First-principles data

Within r2SCAN with HSE06 band edges, V on Ga's site in Ag2Ga2SeS3 [C2] (in the growth that favours it most) is found to have a formation energy with Fermi level in mid gap of 0.62 eV.
Te<sub>Se</sub> in Ag<sub>2</sub>SnTeSe<sub>2</sub> [Cmc2<sub>1</sub>] (in the growth that favours it most) was studied in r2SCAN+rVV10 with HSE06 band edges, where its formation energy with Fermi level in mid gap equals -0.01 eV.
Within r2SCAN with HSE06 band edges, La<sub>Sr</sub> in Sr<sub>5</sub>V<sub>3</sub>O<sub>12</sub>F (SVAP) [P6<sub>3</sub>/m] (site 4f at 1/3 2/3 0.0, in the growth that favours it most) (remark: further charges may be stable) is found to have a formation energy with Fermi level in mid gap of -1.11 eV.
Within r2SCAN+rVV10 with HSE06 band edges, Se vacancy in YPSe3S [P-1] (site 2i at 0.12 0.53 0.77, in the growth that favours it most) (remark: further charges may be stable) is found to have a formation energy with Fermi level in mid gap of 1.14 eV.
Within r2SCAN with HSE06 band edges, a F self-interstitial (F_{i}) in BaF7Ta [Pa-3, no. 205] (Δμ at the growth limit of lowest defect ΔHf) is found to have a formation energy with Fermi level in mid gap of 0.86 eV.
Within r2SCAN+rVV10 with HSE06 band edges, V<sub>Au</sub> in SrAu<sub>2</sub>SnSe<sub>4</sub> [I222] (in the growth that favours it most) is found to have a formation energy with Fermi level in mid gap of -0.18 eV.
Within r2SCAN+rVV10 with HSE06 band edges, I<sub>Te</sub> in ordered Ba<sub>0.5</sub>Ca<sub>0.5</sub>Te<sub>2</sub> [P4/nbm] (in the growth that favours it most) is found to have a formation energy with Fermi level in mid gap of 1.22 eV.
Interstitial O in Sr4Bi2O9 [P21/c] (in equilibrium with the phases into which the crystal would decompose) was studied in r2SCAN with HSE06 band edges (remark: further charges may be stable), where its formation energy with Fermi level in mid gap equals 1.71 eV.
V<sub>O</sub> in LaCuOS (lanthanum copper oxysulfide) [P4/nmm] (in the growth that favours it most) was studied in r2SCAN with HSE06 band edges (remark: further charges may be stable), where its formation energy with Fermi level in mid gap equals 2.70 eV.
Within r2SCAN+rVV10 with HSE06 band edges, N<sub>Se</sub> in MgCd<sub>2</sub>Se<sub>2</sub>S [Cmc2<sub>1</sub>] (in the growth that favours it most) (remark: further charges may be stable) is found to have a formation energy with Fermi level in mid gap of 2.79 eV.
Zr<sub>La</sub> in La<sub>2</sub>O<sub>2</sub>Te (lanthanum oxytelluride) [I4/mmm] (in the growth that favours it most) was studied in r2SCAN with HSE06 band edges, where its formation energy with Fermi level in mid gap equals 0.33 eV.
Within r2SCAN with HSE06 band edges, interstitial H in Ag3PS4 [Pmn21] (in the growth that favours it most) is found to have a formation energy with Fermi level in mid gap of 1.56 eV.
Within r2SCAN with HSE06 band edges, B<sub>Ge</sub> in Ba<sub>2</sub>Ge [Pnma] (in the growth that favours it most) (remark: further charges may be stable) is found to have a formation energy with Fermi level in mid gap of 2.13 eV.
B<sub>Si</sub> in CaSi(BO<sub>3</sub>)<sub>2</sub> [R-3] (in the growth that favours it most) was studied in r2SCAN with HSE06 band edges (remark: further charges may be stable), where its formation energy with Fermi level in mid gap equals 2.05 eV.
V<sub>K</sub> in K<sub>2</sub>Pb(OH)<sub>6</sub> (potassium hexahydroxoplumbate(IV)) [R-3] (in equilibrium with the phases into which the crystal would decompose) was studied in r2SCAN with HSE06 band edges (remark: further charges may be stable), where its formation energy with Fermi level in mid gap equals 2.02 eV.
P on Si's site in CuSi2P3 [Cc] (site 4a at 0.48 0.08 0.5, in the growth that favours it most) was studied in r2SCAN with HSE06 band edges, where its formation energy with Fermi level in mid gap equals 0.93 eV.
V<sub>Cu</sub> in Na<sub>2</sub>CuH<sub>3</sub> [Cmce] (in equilibrium with the phases into which the crystal would decompose) was studied in r2SCAN with HSE06 band edges (remark: further charges may be stable), where its formation energy with Fermi level in mid gap equals 0.75 eV.
Interstitial H in ZnSn2O5 [Cmcm] (in the growth that favours it most) was studied in r2SCAN with HSE06 band edges, where its formation energy with Fermi level in mid gap equals -0.65 eV.
Ti on Zn's site in zinc-blende ZnSe [F-43m] (in the growth that favours it most) was studied in r2SCAN with HSE06 band edges, where its formation energy with Fermi level in mid gap equals 0.86 eV.
Li<sub>Ga</sub> in K<sub>2</sub>LiGaF<sub>6</sub> [Fm-3m] (in the growth that favours it most) was studied in r2SCAN with HSE06 band edges (remark: further charges may be stable), where its formation energy with Fermi level in mid gap equals -1.51 eV.
Within r2SCAN+rVV10 with HSE06 band edges, As<sub>Te</sub> in CuGa<sub>3</sub>As<sub>2</sub>Te<sub>2</sub> [P-4m2] (in the growth that favours it most) is found to have a formation energy with Fermi level in mid gap of 0.19 eV.
Within r2SCAN+rVV10 with HSE06 band edges, V<sub>Al</sub> in chalcopyrite silver aluminium telluride (in the growth that favours it most) is found to have a formation energy with Fermi level in mid gap of 1.00 eV.
Within r2SCAN with HSE06 band edges, F<sub>Se</sub> in ZnBe<sub>2</sub>Se<sub>3</sub> [Cc] (site 4a at 0.14 0.1 0.39, in the growth that favours it most) is found to have a formation energy with Fermi level in mid gap of 2.19 eV.
H<sub>i</sub> in CdInPSe [R3m] (in the growth that favours it most) was studied in r2SCAN+rVV10 with HSE06 band edges, where its formation energy with Fermi level in mid gap equals 1.31 eV.